{"compound": "Ba₂Pt₃Sn₅", "space_group": "Ibam", "method": "DFT-r2SCAN", "bulk resistivity times mean free path along the axis where the product is largest [×10⁻¹⁶ Ω m²]": 31.3}
{"compound": "lead(IV) sulfide", "space_group": "Pa3̄", "system": "mobile electrons", "method": "HSE06+SOC", "peak relaxation-time-normalized power factor at 300 K [×10¹⁰ W/(m K² s)]": 22, "peak relaxation-time-normalized power factor at 600 K [×10¹⁰ W/(m K² s)]": 41, "peak relaxation-time-normalized power factor at 900 K [×10¹⁰ W/(m K² s)]": 47}
{"compound": "Gd₃WB₇", "space_group": "Cmcm", "method": "DFT-r2SCAN", "modulus of the Gd atomic spin moment with SO coupling [μB]": 7.00}
{"compound": "BaMg₂PtGa", "space_group": "P4/mmm", "method": "DFT-r2SCAN", "mean Bader atomic volume of barium [Å^3]": 32.0, "mean Bader atomic volume of magnesium [Å^3]": 10.6, "mean Bader atomic volume of platinum [Å^3]": 49.1, "mean Bader atomic volume of gallium [Å^3]": 25.4}
{"compound": "Cs₂Ho₂PuS₆", "space_group": "C2/m", "method": "r²SCAN+rVV10", "m_e* (DOS) [m_e]": 15, "N_c at 300 K [cm^-3]": 1.5e+21, "energy of the next same-spin conduction band above the lowest conduction band [eV]": 0.18, "m_h* [m_e]": 2.1, "density of states effective mass of holes [m_e]": 2.4, "effective density of states in the valence band at 300 K [cm^-3]": 9.5e+19}
{"compound": "Hf₃SnCN", "space_group": "P3̄m1", "method": "DFT-r2SCAN", "imaginary part of the interband dielectric function at 0.5 eV": 49, "imaginary part of the interband dielectric function at 0.75 eV": 50, "imaginary part of the interband dielectric function at 1 eV": 39, "imaginary part of the interband dielectric function at 1.25 eV": 31, "imaginary part of the interband dielectric function at 1.5 eV": 25, "imaginary part of the interband dielectric function at 2 eV": 24}
{"compound": "Y₂MnInC", "space_group": "P4/mmm", "method": "DFT-r2SCAN", "bulk resistivity times mean free path along the axis where the product is largest [×10⁻¹⁶ Ω m²]": 26.6}
{"compound": "tetragonal Na3PS4", "space_group": "P-421c", "system": "holes", "method": "r²SCAN+SOC", "(PF/τ)_max (300 K, abs(S) ≥ 100 μV/K) [×10¹⁰ W/(m K² s)]": 14}
{"compound": "Ge₈Se₇S", "space_group": "P1̄", "method": "r²SCAN+rVV10", "V/N [A^3/atom]": 23.4}
{"compound": "KNpGeO5", "space_group": "C2/c", "method": "DFT-r2SCAN", "calculated direct gap E_g^dir [eV]": 1.18, "calculated fundamental gap including spin–orbit effects [eV]": 0.81}
{"compound": "delafossite PtCoO₂ (0001)/orthorhombic Zr₂Se (010) junction", "method": "r²SCAN+rVV10", "interfacial work of separation [J/m²]": 5.73, "shortest distance across the interface [Å]": 2.40, "work function difference (PtCoO₂ minus Zr₂Se) [eV]": 1.71}
{"compound": "C₁₀H₉N₃O₂", "space_group": "P2₁", "method": "DFT-r2SCAN", "E_g (r2SCAN, no SOC) [eV]": 3.92}
{"compound": "Ca₂Si₅N₈", "space_group": "Cc", "system": "holes", "method": "r²SCAN+SOC", "300 K Seebeck coefficient when doped to 1e+18 carriers per cubic centimeter [μV K⁻¹]": 695, "300 K Seebeck coefficient when doped to 1e+19 carriers per cubic centimeter [μV K⁻¹]": 497, "300 K Seebeck coefficient when doped to 1e+20 carriers per cubic centimeter [μV K⁻¹]": 299, "300 K Seebeck coefficient when doped to 1e+21 carriers per cubic centimeter [μV K⁻¹]": 110}
{"compound": "Mo₂Cu₃Ga₈ (100)", "space_group": "I4̄3d", "system": "a half-occupied layer of Cu termination above Mo₂Cu", "method": "DFT-r2SCAN", "half the trace of the surface stress tensor (tensile positive) [N/m]": 0.9}
{"compound": "ScIrGa", "space_group": "Pnma", "method": "DFT-r2SCAN", "G [GPa]": 35.5, "modulus of elasticity in tension [GPa]": 98.5, "ν": 0.39, "density [g/cm^3]": 10, "bulk modulus of elasticity [GPa]": 144, "universal anisotropy index (5G_V/G_R + K_V/K_R − 6)": 0.89}
{"compound": "La₂Ti₃VO₁₀", "space_group": "C222", "method": "r²SCAN+U", "density of states at the Fermi energy [per eV per atom]": 0.074}
{"compound": "4H-silicon carbide", "system": "Cᵢ–Mg_Si center", "method": "DFT-r2SCAN", "remark": "Mg_Si–C_i can rearrange into a lower defect", "(1+/0) donor level above the valence band [eV]": 0.30, "acceptor ionization energy (0/1-) [eV]": 1.52, "(1-/2-) double acceptor level above the valence band [eV]": 2.13}
{"compound": "BaMgPd2In4", "space_group": "Amm2", "method": "DFT-r2SCAN", "imaginary part of the interband dielectric function at 0.5 eV": 47, "imaginary part of the interband dielectric function at 0.75 eV": 50, "imaginary part of the interband dielectric function at 1 eV": 44, "imaginary part of the interband dielectric function at 1.25 eV": 37, "imaginary part of the interband dielectric function at 1.5 eV": 29, "imaginary part of the interband dielectric function at 2 eV": 19}
{"compound": "beta-Zn2P2O7", "space_group": "C2/m", "system": "In on Zn's site", "method": "r²SCAN with HSE06 band edges", "(1+/1-) transition level above the valence band [eV]": 4.66, "(1+/1-) transition level below the conduction band [eV]": 1.27}
{"compound": "AgHg₂GaS₄", "space_group": "I4̄", "method": "DFT-HSE06", "calculated direct gap E_g^dir [eV]": 1.11}
{"compound": "CdZn₄S₃Te₂", "space_group": "R3m", "system": "at 2 GPa", "method": "HSE12s", "softest optical mode frequency at q = 0 (negative if unstable) [cm-1]": 28.24}
{"compound": "MnSn", "space_group": "C2/m", "method": "PBEsol+DMFT", "long-time d-shell moment in the paramagnet (maximum over sites) [μB]": 3.222, "maximum equal-time d-shell moment [μB]": 3.439}
{"compound": "Sr₂ScNbO₆", "space_group": "R3̄", "system": "in the Sr₂ScBiO₆ lattice", "method": "DFT-HSE06", "calculated bandgap energy [eV]": 4.46}
{"compound": "Sr₂ZnSbAs", "space_group": "Cmc2₁", "method": "r²SCAN+rVV10", "G [GPa]": 28.3, "modulus of elasticity in tension [GPa]": 68.8, "ν": 0.22, "density [g/cm^3]": 4.90, "bulk modulus of elasticity [GPa]": 39.0, "universal anisotropy index (5G_V/G_R + K_V/K_R − 6)": 0.27}